DFT results

| compound | space group | case | theory | mean IS (vs. metallic Ir) [mm/s] |
|---|---|---|---|---|
| Mg₄Ir₂InSn | P6̄m2 | 193Ir Mössbauer resonance | r²SCAN | 0.13 |
| La3Ir8In | R3m | 193Ir Mössbauer spectrum | r²SCAN | 0.87 |
| Y₂Ir₃Al₅ | Cmc2₁ | 193Ir Mössbauer resonance | r²SCAN | 1.38 |